Simulation summary

When AgMgF₄ (space group P2₁/c) is calculated with DFT (r2SCAN), the elastic constant C11 is 122 GPa, the elastic constant C12 is 82.7 GPa, the elastic constant C13 is 60.3 GPa, the elastic constant C22 is 121 GPa, the elastic constant C23 is 67.5 GPa and the elastic constant C33 is 131 GPa. We ran DFT (r2SCAN) on MgAg₂Au₂ (space group C2/m) and found that its elastic constant C44 is 45.7 GPa, its elastic constant C55 is 29.2 GPa, its elastic constant C66 is 47.3 GPa, its elastic constant C15 is 15.8 GPa, its elastic constant C25 is -1.9 GPa and its elastic constant C35 is -10.5 GPa.